DFT results

Within the study of a defect (r2SCAN, against HSE06's band edges), the Sb<sub>Te</sub> defect in bismuth oxytelluride (Bi<sub>2</sub>O<sub>2</sub>Te) in I4/mmm is found to have a ΔE<sub>f</sub> of the defect at midgap under optimal growth conditions for its formation of 1.79 eV.